DFT results

compound, symmetry, method, spin polarization of the current [%]
Cu₃OF₅, "P1, no. 1", DFT-r2SCAN, -84